Fe2Pt9Ga (P4/mmm)
functional: r2SCAN
Fe 3d orbital occupancy per atom: 6.3
occupied Fe 3d band center relative to the Fermi level: -4.24 eV
Pt 5d orbital occupancy per atom: 9.0
occupied Pt 5d band center relative to the Fermi level: -3.61 eV
Ga 4s orbital occupancy per atom: 1.3
occupied Ga 4s band center relative to the Fermi level: -6.98 eV

Ba2LaAu (P4mm), (110) surface, 8.3 Å film
functional: HSEsol+SOC
theoretical electronic band gap: 0.0 eV

BiCrSnO6 (P42nm)
functional: r²SCAN+U
modulus of rigidity: 92.1 GPa
Young's modulus of elasticity: 238 GPa
Poisson's ratio: 0.29
mass per unit volume: 7.37 g/cm^3
bulk modulus (K): 188 GPa
universal elastic anisotropy index: 1.9

Sn2Sc2Ca2O (I4/mmm)
functional: HSE06
theoretical fundamental gap including spin–orbit effects: 0.00 eV